First-principles data

According to r²SCAN, YPt3Ga3 (R-3) has an imaginary part of the interband dielectric function at 0.5 eV of 19, an imaginary part of the interband dielectric function at 0.75 eV of 32, an imaginary part of the interband dielectric function at 1 eV of 23, an imaginary part of the interband dielectric function at 1.25 eV of 25, an imaginary part of the interband dielectric function at 1.5 eV of 28 and an imaginary part of the interband dielectric function at 2 eV of 24.

At the r2SCAN+rVV10 level, C2H12F6N2O6P2U2 (P-1) shows an average volume per atom of 9.8 Å³/atom.

According to r²SCAN, RbBeTiS3 (Cmcm) has a magnetization M of 0.17 μB per atom.

At the r²SCAN level, rhombohedral Mg2V2Rh5Al (No. 166) shows an average volume per atom of 14.0 Å³/atom.

At the HSE level, monoclinic Sr2DyRuO6 (No. 14) (remark: 4f levels left out) shows a calculated energy gap of 2.38 eV.

According to r2SCAN+rVV10 with HSE06 band edges, a substitutional erbium impurity at the tin site in monoclinic SrSn2Cl6·5H2O (No. 15) has a ZPL position for hole capture by a center of charge -1 of 2.93 eV, a relaxation energy for hole capture in charge state -1 of 0.80 eV, a ⟨ħω⟩ (h⁺ capture, initial q = -1) of 44 meV, a classical NMP hole-capture barrier (initial charge state -1) of 1.43 eV, a PL peak position for radiative hole capture by the -1 charge state of 2.13 eV and a PL FWHM (300 K, hole capture, initial charge -1) of 0.53 eV.

According to r2SCAN+rVV10, monoclinic Cs6HI3Cl2 (No. 12) has an E_above_hull of 53 meV/atom, an E_coh per atom of 2.84 eV/atom, a ρ of 3.71 g/cm³ and a formation enthalpy with spin-orbit coupling of -1.672 eV/atom.

At the GGA-PBEsol level, cubic ZnPtSn (No. 216) shows a bulk elastic modulus of 122 GPa.

According to HSE06 with spin–orbit coupling, p-type carriers in rhombohedral cadmium sulfide (CdS) (No. 160) has a 600 K Seebeck coefficient when doped to 1e+18 carriers per cubic centimeter of 674 μV/K, a 600 K Seebeck coefficient when doped to 1e+19 carriers per cubic centimeter of 476 μV/K, a 600 K Seebeck coefficient when doped to 1e+20 carriers per cubic centimeter of 283 μV/K and a 600 K Seebeck coefficient when doped to 1e+21 carriers per cubic centimeter of 114 μV/K.

At the r2SCAN+rVV10 level, the (0001) surface plane of trigonal KNi3Si6 (No. 164) (NM calculation) shows a surface energy σ of 0.67 J/m2.

At the r2SCAN+U level, monoclinic LiAg3Mn2O6 (No. 12) shows a mean local plus induced spin moment per Mn atom of 3 μ_B.

According to r2SCAN+rVV10, monoclinic C5H7N3O3 (No. 14) has an average volume of carbon atoms by Bader partitioning of 8.0 Å^3, an average volume of hydrogen atoms by Bader partitioning of 5.8 Å^3, an average volume of oxygen atoms by Bader partitioning of 15.4 Å^3 and an average volume of nitrogen atoms by Bader partitioning of 11.2 Å^3.

At the r2SCAN with HSE06 band edges level, a substitutional tungsten impurity at the tantalum site in orthorhombic bismuth tantalate (BiTaO4) (No. 52) (remark: further charges may be stable) shows a no. of unpaired electrons for defect charge +1 of 0.00, a no. of unpaired electrons for defect charge 0 of 1 and a no. of unpaired electrons for defect charge -1 of 0.00.

According to r²SCAN, tetragonal PdPt15Cu4 (No. 123) has an E_f of -0.12 eV/atom.

According to SevenNet-l3i5 (machine-learned potential), monoclinic SrZrP2O8 (No. 12) has a lowest zone-center optical phonon frequency (negative if imaginary) of -29.72 cm⁻¹.

According to DD-RSH-CAM, a substitutional magnesium impurity at the yttrium site in X1 phase yttrium orthosilicate (4e Wyckoff site, (x, y, z) = (0.03, 0.13, 0.23)) has a (+1/+2) CTL above the VBM of 1.89 eV, a (+1/+2) CTL below the CBM of 6.28 eV, a (-1/+1) CTL above the VBM of 2.19 eV and a (-1/+1) CTL below the CBM of 5.99 eV.

According to r2SCAN+rVV10, Na3Tl3SnCl8 (R-3m) has an electric field gradient V_zz at Na of -0.122 ×10²¹ V/m², an asymmetry parameter of the electric field gradient at Na of 0.92, a Na quadrupolar coupling magnitude of 0.308 MHz, a position of the highest-frequency peak in the sodium NQR spectrum of 0.174 MHz, an electric field gradient V_zz at Tl of -6.65 ×10²¹ V/m² and an asymmetry parameter of the electric field gradient at Tl of 0.02.

According to r²SCAN, a self-trapped electron in Sn7GeO16 (Immm) (remark: no self-trapped carrier was found) has an E_ST of 0.00 eV.

At the BEEF-vdW level, tetragonal MgBeGe2As4 (No. 82) shows a lowest zone-center optical phonon frequency (negative if imaginary) of 82.08 cm⁻¹.

According to r2SCAN+U, triclinic SrBi4Fe5O15 (No. 1) has an electron DOS mass m_de of 1.7 mₑ, an effective density of states in the conduction band at 300 K of 5.6e+19 cm^-3, a splitting between the lowest CB and the next like-spin CB of 2.47 eV, a separation between the spin-up and spin-down conduction band minima of 1.87 eV, an effective mass of a hole (m*_h) of 3.5 mₑ and a hole DOS effective mass of 2.3 mₑ.

At the MACE-MPA-0 (machine-learned potential) level, tetragonal CoPt12Pd3 (No. 123) shows a C44 of 85.75 GPa, a polycrystalline Poisson's ratio ν (Hill average) of 0.372, a polycrystalline longitudinal sound velocity of 4.178 km s⁻¹, a S-wave velocity of the polycrystalline material of 1.884 km s⁻¹ and a θ_D from elastic constants of 254.6 K.

According to MACE-MPA-0 (machine-learned potential), rhombohedral ordered Mg0.2Hg0.8Se0.4Te0.6 (No. 160) has an E_f of -0.33 eV/atom.

At the GGA-PBEsol level, hexagonal BaCrS3 (No. 194) shows a lattice parameter a of 6.582 angstrom, a cell parameter along the c axis of 5.480 angstrom, a ρ of 4.611 g/cm³, an average nearest-neighbor distance ⟨d_NN⟩ of 2.515 angstrom and a separation of the closest pair of atoms of 2.321 angstrom.

At the HSEsol level, cubic TiAuGa (No. 216) (lattice fixed to that of HfAuGa) shows a calculated minimum direct band gap of 1.213 eV.